Simulation summary

Crystal; Symmetry; Method; Result
monoclinic ScMn3P3; P2_1/m, No. 11; r²SCAN+rVV10; volume of the unit cell (14 atoms) 206.4 Å³
orthorhombic ordered Zr1.5Ti1.5TaN; Fmmm, No. 69; r²SCAN+SOC; "cell volume V 649.9 Å³; number of atoms in the cell 40; volume per atom 16.25 Å³"
CuGaI4; I-4; HSE06+D3; "cell volume V (12 atoms) 405.4 Å³; volume per atom 33.78 Å³"
tetragonal NbZnNO; P4/nmm, No. 129; GGA-PBEsol; "cell volume 85.36 Å³; number of formula units Z 2"
tetragonal Ba2YTi3O8; P4/mmm, No. 123; r²SCAN+U; "unit cell volume 181.6 Å³; number of formula units Z 1; volume per atom 12.97 Å³"
N-Nb2O5; C2/m, No. 12; r²SCAN; conventional cell volume (Z = 16) 1584 Å³
hexagonal TaV2C3; P-6m2, No. 187; SevenNet-l3i5 (machine-learned potential); cell volume (Z = 2) 140.9 Å³
AlGaBi2V4O16; P1; GGA-PBEsol; "cell volume V 271.9 Å³; number of formula units Z 1"